{"compound": "trigonal Se", "space_group": "P3221", "method": "PBE+D3(BJ)", "unit cell volume [Å³]": 72.71, "number of atoms in the cell": 3}
{"compound": "SnCu₂GeTe₄", "space_group": "I4̄2m, #121", "method": "r²SCAN", "unit-cell volume [Å³]": 492.6, "number of formula units Z": 2}
{"compound": "scandium copper oxide Sc₃CuO", "space_group": "Cmcm, #63", "method": "r²SCAN", "unit cell volume (20 atoms) [Å³]": 321.0}
{"compound": "La₃As₂P", "space_group": "Immm, #71", "method": "r2SCAN+rVV10", "unit cell volume (12 atoms) [Å³]": 346.2}
{"compound": "magnesium cadmium oxide Mg₅CdO₆", "space_group": "C2/m, #12", "method": "r²SCAN", "volume of the conventional unit cell [Å³]": 240.0, "number of atoms in the cell": 24, "volume per atom [Å³]": 10.00}
{"compound": "Mg-Y-Ag-Au compound Mg₂Y₂Ag₃Au", "space_group": "I4mm, #107", "method": "r2SCAN+SOC", "conventional cell volume (Z = 2) [Å³]": 333.6}
{"compound": "NdCu2BS4", "space_group": "P3121", "method": "r²SCAN", "volume of the unit cell (Z = 3) [Å³]": 418.1}
{"compound": "Zn₁₁(CN₂)₁₀(OH)F", "space_group": "Imm2, #44", "method": "r2SCAN+rVV10", "cell volume [Å³]": 1124, "number of formula units Z": 2}
{"compound": "Ga₂TeSe", "space_group": "P3m1, #156", "method": "PET-OMat-S+D3(BJ) (machine-learned potential)", "unit cell volume [Å³]": 216.8, "number of formula units Z": 2, "volume per atom [Å³]": 27.10}
{"compound": "TaCa₃CAs₂", "space_group": "P6̄m2, #187", "method": "PBEsol", "cell volume [Å³]": 155.3, "number of formula units Z": 1, "volume per atom [Å³]": 22.18}
{"compound": "PbRb₂GeBr₆", "space_group": "P2₁, #4", "method": "r²SCAN", "unit-cell volume [Å³]": 703.6, "number of atoms in the cell": 20, "volume per atom [Å³]": 35.18}
{"compound": "Lu₂CaSbN", "space_group": "P4/mmm, #123", "method": "r²SCAN", "unit cell volume (Z = 1) [Å³]": 104.4}
{"compound": "Ta-W-Ru compound Ta₃W₄Ru", "space_group": "Pmm2, #25", "method": "PBEsol", "cell volume [Å³]": 130.8, "number of formula units Z": 1}
{"compound": "RuNi3GeSi3", "space_group": "Pm", "method": "PBEsol", "unit cell volume (Z = 1) [Å³]": 100.3}
{"compound": "indium monotelluride-II", "method": "PW91", "cell volume [Å³]": 247.1, "number of atoms in the cell": 8}
{"compound": "CaZn3Se3Te", "space_group": "R3m", "method": "r²SCAN", "unit cell volume (hexagonal axes) [Å³]": 649.7, "number of formula units Z": 3}
{"compound": "palladium nickel germanide PdNiGe₂", "space_group": "P2₁/m, #11", "method": "PET-OMat-S (machine-learned potential)", "volume of the conventional unit cell (8 atoms) [Å³]": 121.5}
{"compound": "Sr-Ca-Pt-Ga compound Sr₃CaPt₄Ga₂", "space_group": "C2, #5", "method": "r2SCAN+SOC", "conventional cell volume [Å³]": 460.4, "number of formula units Z": 2, "volume per atom [Å³]": 23.02}
{"compound": "zirconium disilicide (ZrSi₂)", "space_group": "Cmcm, #63", "method": "PET-OMATPES (a learned potential that was trained on r2SCAN), at its own relaxed structure and not DFT's", "unit cell volume [Å³]": 201.2, "number of formula units Z": 4}
{"compound": "titanium palladium sulfide Ti₂PdS₆", "space_group": "P1̄, #2", "method": "rev-vdW-DF2", "volume of the unit cell [Å³]": 170.5, "number of atoms in the cell": 9, "volume per atom [Å³]": 18.94}
{"compound": "Sc-Mn-Rh compound Sc₂Mn₃Rh", "space_group": "P6₃/mmc, #194", "method": "r²SCAN", "conventional cell volume (12 atoms) [Å³]": 198.4, "volume per atom [Å³]": 16.53}
{"compound": "zincblende zinc telluride", "method": "PBE", "unit-cell volume [Å³]": 236.0, "number of atoms in the cell": 8}
{"compound": "Zn₈S₆SeTe", "space_group": "Cm, #8", "method": "PBE", "unit cell volume (32 atoms) [Å³]": 696.4}
{"compound": "Li3Lu3ZnAg2", "space_group": "P-6", "method": "SevenNet-l3i5 (machine-learned potential)", "conventional cell volume [Å³]": 185.5, "number of atoms in the cell": 9}